Calculated properties

At the GFN1-xTB (tight binding) level, NbSSe [R3m] shows a cell volume (hexagonal axes, Z = 3) of 147.7 Å³ and a volume per atom of 16.41 Å³. According to DFT-r2SCAN, AlBeInSe₄ [I-4] has a cell volume of 337.1 Å³ and a number of formula units Z of 2. According to DFT-r2SCAN, CrRuV₄ [Cmmm] has a cell volume of 154.2 Å³ and a number of formula units Z of 2. According to DFT-PBEsol, Co₃Pd [P-6m2] has a cell volume (4 atoms) of 46.43 Å³. According to optB88-vdW, D023 zirconium trialuminide has a cell volume of 280.5 Å³ and a number of atoms in the cell of 16. At the MACE-MPA-0 (machine-learned potential) level, ordered PtGe₀.₅Si₀.₅ [P2₁] (remark: doubtful) shows a cell volume (8 atoms) of 127.1 Å³ and a volume per atom of 15.89 Å³. According to vdW-DF2, BeHg₃S₄ [I-42m] has a cell volume (16 atoms) of 400.5 Å³ and a volume per atom of 25.03 Å³. According to DFT-PBEsol, NiIr3Ga4 [Im-3m] has a cell volume of 215.4 Å³ and a number of formula units Z of 2. According to r2SCAN+rVV10, FeGaIrMn [F-43m] has a cell volume (16 atoms) of 213.9 Å³. At the DFT-PBEsol level, AlAuGaSb₃ [Imm2] shows a cell volume of 344.6 Å³ and a number of atoms in the cell of 12. At the DFT-r2SCAN level, As₁₀Cs₃Ga₁₃ [R-3] shows a cell volume (hexagonal axes, 156 atoms) of 3833 Å³ and a volume per atom of 24.57 Å³. At the CHGNet 0.3.0 (machine-learned potential) level, GeHf₂O₆ [C222] shows a cell volume (Z = 2) of 394.7 Å³ and a volume per atom of 21.93 Å³.